DFT results

Compound & Space group & Theory & Result \\
\hline
KHI$_{2}$ & I4/mcm, No. 140 & DFT-HSE06 & unit cell volume (16 atoms) 577.9 Å³ \\
pyrochlore In$_{2}$Ru$_{2}$O$_{7}$ & - & DFT-r2SCAN & unit cell volume (Z = 8) 997.0 Å³ \\
brannerite-type MgV$_{2}$O$_{6}$ & C2/m, No. 12 & r²SCAN+rVV10 & volume of the conventional unit cell (Z = 2) 196.0 Å³ \\
In3TeSeS & Cm & r²SCAN+D3(BJ) & cell volume V 749.4 Å³; number of atoms in the cell 24 \\